## monoclinic Cs$_{3}$Rb$_{2}$OsO$_{6}$ [C2/m, #12], Mössbauer signal from 189Os nuclei
r2SCAN meta-GGA results
Os IS (vs. 189Ir source): -1.64 mm/s

## monoclinic Rb$_{3}$OsO$_{4}$(OH)$_{2}$ [P2$_{1}$/m, #11], Mössbauer signal from 189Os nuclei
r2SCAN meta-GGA results
Os IS (vs. 189Ir source): -2.00 mm/s